DFT results

[MACE-MPA-0 (machine-learned potential)] NaBa2O6Br (space group Fm-3m): unit cell volume = 571.3 Å³, number of formula units Z = 4